Calculated properties

r2SCAN+rVV10 run on In3N7Sn2Zn2 (space group P3) finished: total magnetic moment = 0.00 μB per formula unit
DFT (r2SCAN) run on BaScRhO6 (space group P312) (remark: another spin order may be lower) finished: total magnetic moment = 2.02 μB per formula unit
hybrid DFT (HSE06) run on La2GdAl3F18 (space group Immm) (remark: another spin order may be lower) finished: total magnetic moment = 7.00 μB per formula unit
r2SCAN+U run on CoCrF6Tl (space group Cm) finished: total magnetic moment = 0.00 μB per formula unit
r2SCAN+rVV10 run on AgHg24Se32Zn7 (space group I-42m) finished: total magnetic moment = 0.00 μB per formula unit
PBE+U run on TlCoRhF6 (space group P42nm) (remark: another spin order may be lower) finished: total magnetic moment = 3.00 μB per formula unit
DFT (r2SCAN) run on ErNiRu (space group Imma) (remark: 4f moments left out) finished: total magnetic moment = 0.00 μB per formula unit
DFT (PBEsol) run on Co8Fe4Ga3In (space group Pm-3m) (remark: another spin order may be lower) finished: total magnetic moment = 20.12 μB per formula unit
HSE06+D3 run on Ga2Sb4SiZn (space group P-42m) finished: total magnetic moment = 0.00 μB per formula unit
DFT (r2SCAN) run on Cu4GeNi (space group P4/nmm) (remark: the magnetic order is undecided) finished: total magnetic moment = 0.00 μB per formula unit
DFT (r2SCAN) run on Co4Cu (space group R-3m) (remark: another spin order may be lower) finished: total magnetic moment = 7.20 μB per formula unit
DFT (r2SCAN) run on AuPd12Pt3 (space group P4/mmm) finished: total magnetic moment = 5.43 μB per formula unit